Calculated properties

compound	space group	theory	theoretical minimum direct band gap (G0W0+SOC) [eV]	theoretical difference between the direct and fundamental band gaps (G0W0+SOC) [eV]
ZrVReO8	P21	G0W0 from r2SCAN (with r2SCAN's spin-orbit coupling added)	3.56	0.02